Calculated properties

When TiTa2W in Immm is calculated with EAM (force field), the cell volume is 138.1 Å³, the number of formula units Z is 2 and the volume per atom is 17.27 Å³. We ran r²SCAN on Na2Rb2SSe in P4mm and found that its cell volume is 195.5 Å³, its number of formula units Z is 1 and its volume per atom is 32.58 Å³. When WSn2 in Fddd is calculated with r2SCAN+rVV10, the cell volume (48 atoms) is 992.0 Å³ and the volume per atom is 20.67 Å³. When ScTa2C2 in R-3m is calculated with r²SCAN, the cell volume (hexagonal axes) is 200.7 Å³ and the number of formula units Z is 3. We ran PBEsol on Ba2Li2CS in P-6m2 and found that its cell volume is 127.2 Å³ and its number of atoms in the cell is 6. When Mn6Ni16Si7 G-phase is calculated with r²SCAN, the cell volume (Z = 4) is 1347 Å³ and the volume per atom is 11.61 Å³. We ran r2SCAN+D3(BJ)-ATM on Cs3Li3As2 in R-3m and found that its cell volume (hexagonal axes, 24 atoms) is 801.0 Å³ and its volume per atom is 33.38 Å³. We ran r²SCAN on Sc3NiAl3Si2 in P-62m and found that its cell volume is 147.9 Å³, its number of formula units Z is 1 and its volume per atom is 16.43 Å³. We ran PBEsol on wurtzite AlN in P63mc and found that its cell volume (4 atoms) is 42.14 Å³. When PbCdS2 in R-3m is calculated with PET-MAD-S 1.6 (machine-learned potential), the cell volume (hexagonal axes, Z = 3) is 279.2 Å³. We ran HSE03+SOC on Pd5Ag2Se in I4mm and found that its cell volume (16 atoms) is 261.9 Å³ and its volume per atom is 16.37 Å³. When gray As in R-3m is calculated with revPBE (remark: it relaxed far from the starting structure), the cell volume (hexagonal axes, 6 atoms) is 277.9 Å³. When Zr2PtPd in P21/m is calculated with PBEsol, the cell volume is 148.7 Å³ and the number of atoms in the cell is 8. We ran r²SCAN on Ir2GeSb in P21/m and found that its cell volume is 138.7 Å³ and its number of formula units Z is 2. When Rh2NiIn3 in P-3m1 is calculated with PET-OMat-S (machine-learned potential), the cell volume (Z = 2) is 199.5 Å³. We ran r²SCAN on T2-Nb5SiB2 and found that its cell volume is 454.4 Å³ and its number of formula units Z is 4. When IrPb in Cmcm is calculated with HSE06, the cell volume (8 atoms) is 165.3 Å³. We ran PBEsol on Fe9Al2Ga in P-3m1 and found that its cell volume is 140.0 Å³ and its number of formula units Z is 1. We ran r²SCAN on Ni2Ga in P63/mmc and found that its cell volume is 68.70 Å³ and its number of atoms in the cell is 6. We ran revPBE+D3 on double perovskite Ca2AlTaO6 and found that its cell volume (Z = 2) is 222.4 Å³. When Cu3Zn2Ga in P4/mmm is calculated with r²SCAN, the cell volume (Z = 1) is 76.02 Å³ and the volume per atom is 12.67 Å³. When Hf2CrAl3 in P63/mmc is calculated with r²SCAN, the cell volume is 205.9 Å³ and the number of atoms in the cell is 12. We ran r2SCAN+D3(BJ) on SnBiSe3 in R-3 and found that its cell volume (hexagonal axes, Z = 6) is 881.1 Å³. We ran HSE06 on TaNi2Sn in Fm-3m and found that its cell volume (16 atoms) is 230.1 Å³. We ran PBEsol on Hf3TiN4 in P4/mmm and found that its cell volume is 87.61 Å³ and its number of formula units Z is 1. We ran vdW-DF-cx on β-AgBiSe2 and found that its cell volume (hexagonal axes) is 295.3 Å³, its number of atoms in the cell is 12 and its volume per atom is 24.61 Å³. When HgMg3Se3Te in P3m1 is calculated with PET-OMat-S+D3(BJ) (machine-learned potential), the cell volume is 225.1 Å³ and the number of formula units Z is 1. We ran r²SCAN on CaRh6SiSb3 in P-6m2 and found that its cell volume is 187.7 Å³ and its number of formula units Z is 1. When CaIn2O4 in Pnma is calculated with r2SCANh, the cell volume is 349.2 Å³, the number of formula units Z is 4 and the volume per atom is 12.47 Å³. When IrSi3 in P63mc is calculated with HSE06, the cell volume is 122.6 Å³ and the number of atoms in the cell is 8. When Sc2Zn16In in R3m is calculated with r²SCAN, the cell volume (hexagonal axes) is 875.5 Å³ and the number of atoms in the cell is 57. When Lu6Rh8O21 in C2/c is calculated with r²SCAN, the cell volume (Z = 4) is 1554 Å³.